Compound, Space group, System, Theory, Remark, Result
orthorhombic SrNi5Ge3, Cmcm, -, DFT-r2SCAN, -, nickel 3d occupation number per atom 8.9; occupied Ni 3d band centre relative to EF -2.02 eV; germanium 4s occupation number per atom 1.5; occupied Ge 4s band centre relative to EF -9.31 eV; germanium 4p occupation number per atom 3.3; occupied Ge 4p band centre relative to EF -3.66 eV
C14H15ClCuN2O7, P-1, -, r2SCAN+rVV10, -, size of the Cl NMR quadrupolar coupling CQ 25.9 MHz; highest ν_NQR(Cl) 13.0 MHz
tetragonal Rb2HgSnTe4, I-42m, (301) surface, r2SCAN+rVV10, -, surface energy 0.4 J m-2
Ag2ZnGeSeS3, Cm, -, DFT-r2SCAN, -, total magnetic moment per atom 0.0 μB/atom
tetragonal YFeO4, I4_1/amd, -, r2SCAN+U, -, mean atoms-in-molecules (AIM) charge on Y 2.31 e; mean atoms-in-molecules (AIM) charge on Fe 1.90 e; mean atoms-in-molecules (AIM) charge on O -1.05 e
monoclinic C3H6N7NaO2, C2/c, "(10-1) surface, terminated by a half layer of Na over N, from the bulk band edges", r2SCAN+rVV10, -, surface electron affinity 2.0 eV
orthorhombic NaNO3 (sodium nitrate), Pnma, -, r2SCAN+rVV10, -, total magnetic moment per atom 0.0 μB/atom
HfNbVMoO6, R3, -, DFT-r2SCAN, "doubtful: the run may have ended in a false, metastable or unconverged electronic or spin state", ΔHf -2.5 eV per atom
rhombohedral Sr2Ca2Pt3, R-3m, -, DFT-r2SCAN, -, Sr-4d N(EF) per eV per Sr atom 0.32; Ca-3d N(EF) per eV per Ca atom 0.18; Pt-5d N(EF) per eV per Pt atom 0.083
rhombohedral Y2ZrFe9, R-3m, -, DFT-r2SCAN, "metallic, and in good metals electrons carry most of the heat", B/G ratio 2.12; vl 5.20 km s⁻¹; shear wave velocity 2.80 km s⁻¹; mean sound speed 3.12 km s⁻¹; Debye temperature TD 375 K; κ_min 0.98 W m⁻¹ K⁻¹
monoclinic GdY3Al4O12, Pm, lattice parameters set to GdY3Sc4O12 values, DFT-HSE06, -, conduction-band effective mass 0.38 m_e
cubic Ho2O3(110)/cubic GeTe(110), -, -, r2SCAN+rVV10 with HSE06 band edges, 4f levels left out, Ev(Ho2O3) - Ev(GeTe) -2.89 eV; Ec(Ho2O3) - Ec(GeTe) 2.36 eV
tetragonal Sr3Ag2In, P4/mmm, -, DFT-r2SCAN, -, ρλ figure of merit along the worst transport axis 32.1 ×10⁻¹⁶ Ω m²
tetragonal BaGeP2, I-42d, -, r2SCAN with spin–orbit coupling, -, VB spin splitting 0.00 meV; conduction-band spin splitting 1 meV
orthorhombic La5CO4, Immm, -, "r2SCAN, with independent particles", -, imaginary refractive index k of the film at 193 nm 0.87; real part of the film's complex refractive index at 193 nm 2.27; absorber thickness for OD = 3 at λ = 193 nm 120 nm
tetragonal TlPuSe4, P4/nbm, -, r2SCAN+rVV10, -, E_hull 21 meV/atom; cohesive energy per atom 3.76 eV per atom; ρ 7.81 g/cm3; DFT+SOC formation energy -0.904 eV per atom